DFT results

At the PET-OMat-S (machine-learned potential) level, Al5 Pt4 Ta1 (P4/mmm) shows a conventional cell volume (Z = 1) of 151.4 Å³ and a volume per atom of 15.14 Å³.
At the AM05 level, Hf1 Si2 Ta1 W2 (Fmm2) shows a conventional cell volume of 367.5 Å³ and a number of formula units Z of 4.
According to r2SCAN, Nb1 Se8 V3 (C2/m) has a conventional cell volume of 490.7 Å³ and a number of atoms in the cell of 24.
According to r2SCAN, Ca2 Ir1 O6 Pb1 (P2$_{1}$/c) has a conventional cell volume of 254.4 Å³ and a number of formula units Z of 2.
According to optPBE-vdW, ordered Mg$_{0.5}$Zn$_{0.5}$O (Pmn2$_{1}$) has a conventional cell volume (8 atoms) of 102.8 Å³.
According to r2SCAN+U, SrNiO2 (Pmmm) has a conventional cell volume (4 atoms) of 53.80 Å³ and a volume per atom of 13.45 Å³.
According to PBEsol, C1 Hf4 N3 (Pm$\bar{3}$m) has a conventional cell volume (8 atoms) of 92.28 Å³.
According to LDA+U, Rb3CrCl6 (I4/mmm) has a conventional cell volume (Z = 2) of 614.5 Å³ and a volume per atom of 30.73 Å³.
At the AM05 level, RbK2TaSe4 (I-42m) shows a conventional cell volume (16 atoms) of 602.9 Å³.
According to r2SCAN, Cu4 In1 Mg4 Sn3 (P$\bar{4}$3m) has a conventional cell volume (Z = 1) of 237.1 Å³.
At the PBEsol level, Cu1 In1 Mn2 Te4 (I$\bar{4}$2m) shows a conventional cell volume of 465.4 Å³, a number of atoms in the cell of 16 and a volume per atom of 29.09 Å³.
According to r2SCAN, BiZr4Te3 (Pmmn) has a conventional cell volume of 428.8 Å³ and a number of formula units Z of 2.